| formula | symmetry | system | theory | remark | result | measured |
|---|---|---|---|---|---|---|
| orthorhombic Ni₂Pd₃Pt₃ | Pmmm | - | r²SCAN | - | energy above the hull (EAH) 53 meV per atom; E_coh per atom 4.87 eV/atom; total DOS at the Fermi energy 1.13 per eV per atom; bare Sommerfeld coefficient 21.36 mJ/(mol K²); mass density 14.93 g cm⁻³; ΔEf with SOC -0.039 eV/atom | - |
| rhombohedral CsPrS₂ | R3̄m | - | r²SCAN+rVV10 | - | phonon entropy Sph(50 K) 24.4 J/(mol K); phonon entropy Sph(100 K) 61.6 J/(mol K); phonon entropy Sph(200 K) 117.6 J/(mol K); phonon entropy Sph(298 K) 154.4 J/(mol K); phonon entropy Sph(600 K) 222.4 J/(mol K); phonon entropy Sph(1000 K) 272.8 J/(mol K) | - |
| calcium-zirconium-boron-phosphorus amorphous alloy (68 at.% Ca, 20 at.% Zr, 7 at.% B and 5 at.% P) | - | - | r²SCAN | a learned potential made the glass; the alloy has partly unmixed | vibrational entropy at 300 K 4.67 k_B per atom; zero-point vibrational energy (ZPVE) 28.6 meV per atom | - |
| orthorhombic Al₂Fe₃ | Fdd2 | - | r²SCAN | - | energy above the hull (EAH) 82 meV per atom; E_coh per atom 4.39 eV/atom; total DOS at the Fermi energy 0.48 per eV per atom; bare Sommerfeld coefficient 5.70 mJ/(mol K²); mass density 5.81 g cm⁻³ | - |
| MgRh5 | P-62m | - | PBEsol+DMFT | - | Sommerfeld parameter γ 15.780 mJ/(mol K²) | - |
| orthorhombic LaMnSi₂ | Cmcm | - | r²SCAN | - | energy above the hull (EAH) 0.0 meV per atom; E_coh per atom 4.78 eV/atom; total DOS at the Fermi energy 0.38 per eV per atom; bare Sommerfeld coefficient 3.56 mJ/(mol K²); mass density 5.29 g cm⁻³ | - |
| cubic CaLa₃Pd₄ | Im3̄m | - | r²SCAN | - | energy above the hull (EAH) 47 meV per atom; E_coh per atom 4.55 eV/atom; total DOS at the Fermi energy 0.61 per eV per atom; bare Sommerfeld coefficient 11.52 mJ/(mol K²); mass density 7.67 g cm⁻³ | - |
| Ru2PdPt9 | P4/mmm | - | r²SCAN | - | energy above the hull (EAH) 27 meV per atom; E_coh per atom 5.65 eV/atom; total DOS at the Fermi energy 1.22 per eV per atom; bare Sommerfeld coefficient 34.6 mJ/(mol K²); mass density 18.91 g cm⁻³; ΔEf with SOC 0.007 eV/atom | - |
| orthorhombic CoSiV | Pnma | - | r²SCAN, harmonic, at constant volume | - | harmonic vibrational heat capacity at 298 K calculated with r2SCAN 63.0 J/(mol K) | - |
| tetragonal Co₂MoPt | P4/mmm | - | PBEsol+DMFT | - | Sommerfeld parameter γ 13.928 mJ/(mol K²) | - |
| orthorhombic AlCo₃Y₃ | Cmcm | - | r²SCAN | - | energy above the hull (EAH) 7 meV per atom; E_coh per atom 4.53 eV/atom; total DOS at the Fermi energy 0.54 per eV per atom; bare Sommerfeld coefficient 8.96 mJ/(mol K²); mass density 5.72 g cm⁻³ | - |
| hexagonal Al₃CuSi₂Y₃ | P6̄2m | - | r²SCAN | - | energy above the hull (EAH) 4 meV per atom; E_coh per atom 4.72 eV/atom; total DOS at the Fermi energy 0.38 per eV per atom; bare Sommerfeld coefficient 8.01 mJ/(mol K²); mass density 4.50 g cm⁻³ | - |
| silicon-III (Si) | - | pressure: 2 GPa | GGA-PBEsol | - | lowest optical phonon frequency at Γ (imaginary shown as negative) 137.7 cm⁻¹; heat capacity at 300 K under constant pressure 20.43 J/(mol K) | Si (diamond, Fd-3m) at ambient pressure: heat capacity = 19.789 J/(mol K) (298 K) |
| a-In₂₆.₈Ga₁₃.₂O₆₀ | - | - | r²SCAN+rVV10 | a learned potential made the glass | vibrational entropy at 300 K 2.61 k_B per atom; zero-point vibrational energy (ZPVE) 63.3 meV per atom | - |
| orthorhombic Ba₃Pt₂Zn₉ | Immm | - | r²SCAN | - | energy above the hull (EAH) 98 meV per atom; E_coh per atom 2.55 eV/atom; total DOS at the Fermi energy 0.51 per eV per atom; bare Sommerfeld coefficient 16.8 mJ/(mol K²); mass density 7.36 g cm⁻³; ΔEf with SOC -0.349 eV/atom | - |
| monoclinic CuRh₃V₂ | P2/m | - | r²SCAN | - | energy above the hull (EAH) 80 meV per atom; E_coh per atom 5.22 eV/atom; total DOS at the Fermi energy 0.73 per eV per atom; bare Sommerfeld coefficient 10.32 mJ/(mol K²); mass density 9.84 g cm⁻³ | - |